compound & space group & case & measured & method & calculated E$_g$ [eV] \\
\hline
rock-salt MnO & Fm-3m & on the r2SCAN+U structure & band gap 3.7 eV & r2SCANh & 2.67 \\
anatase-type ZrO$_2$ & I4$_1$/amd & under 4 GPa & ZrO2 (phase not stated) at ambient pressure: band gap 5.8 eV & DD-RSH-CAM & 6.97 \\
Ga$_3$Cm(BO$_3$)$_4$ & R32 & - & - & HSE06 hybrid DFT & 6.39 \\
NiAu$_2$Zn & I$\bar{4}$m2 & - & - & HSEsol & 0.00 \\
CsRbBrCl & F$\bar{4}$3m & - & - & HSE06 hybrid DFT & 6.04 \\
Zn2CdHgSe4 & I-42m & - & - & HSE06 hybrid DFT & 1.34 \\
RbAmPS$_4$ & P2$_1$/m & - & - & HSE06 hybrid DFT & 1.41 \\
Cd$_2$TiO$_4$ & Fd$\bar{3}$m & - & - & HSE06 hybrid DFT & 3.93 \\